According to DFT-HSE06, Ba2LuTaO6 (space group Fm-3m) (remark: doubtful: the cell's symmetry or starting geometry may have kept it from a lower structure) has a lowest zone-center optical phonon frequency (negative if imaginary) of -46.80 cm^-1.
According to r²SCAN with independent particles and HSE06's gap, where absorption reaches 1 per μm, NdZnAsO (space group P4/nmm) (gap: HSE06, wavelength: 589, thickness: 500) (remark: 1.22 eV above the gap) has a photon energy at α = 1 × 10⁴ cm⁻¹ of 2.83 eV.
At the DFT-r2SCAN level, Th3Am2O9 (space group I-4m2) shows a distance between the nearest americium and oxygen atoms of 2.28 Å and a distance between the nearest thorium and oxygen atoms of 2.37 Å.
According to MGGAC, TiNbVBi (space group I4/mmm) has an electronic density of states near the Fermi level (within about 0.2 eV) of 0.705 states/eV per atom.
At the r²SCAN with HSE06 band edges level, a S self-interstitial in RbIn5S8 (space group C2/m) (optimal growth conditions for forming the defect) (remark: further charges may be stable) shows an energy of formation for net charge +4 with the electron chemical potential at the VBM of -2.19 eV, an energy of formation for net charge +3 with the electron chemical potential at the VBM of -1.83 eV, an energy of formation for net charge +2 with the electron chemical potential at the VBM of -1.50 eV, an energy of formation for net charge +1 with the electron chemical potential at the VBM of -0.20 eV, an energy of formation for net charge 0 with the electron chemical potential at the VBM of 0.80 eV and an energy of formation for net charge -2 with the electron chemical potential at the VBM of 6.41 eV.
At the r²SCAN+rVV10 level, CuSb2F12 (space group P-1) shows a formation energy of -2.4 eV atom⁻¹.
At the r²SCAN+rVV10 level, a TaS2 contact to 1L-PtS2 shows a work of separation without relaxation of 0.280 J/m^2, an interfacial separation d_int of 3.24 Å, a work function Φ of the contact of 6.13 eV and a VL shift on addition of the two-dimensional layer of -0.176 eV.
At the DFT-r2SCAN level, the (001) facet of Ta6W5Ru (space group Immm) (13.6 Å slab) shows a γ_surf of 3.2 J/m^2.